DFT results

Compound	Space group	Theory	Result
Na2MgSn	F-43m	r²SCAN	volume of the unit cell (16 atoms) 386.7 Å³
AlB2-type WB2	P6/mmm	MS-PBEl	volume of the unit cell 26.33 Å³; number of formula units Z 1
Sc3Mg2AlB12	P6/mmm	r²SCAN	volume of the unit cell 172.1 Å³; number of atoms in the cell 18; volume per atom 9.560 Å³
Ti4NiPd	P4/mmm	HSE06	volume of the unit cell 90.82 Å³; number of formula units Z 1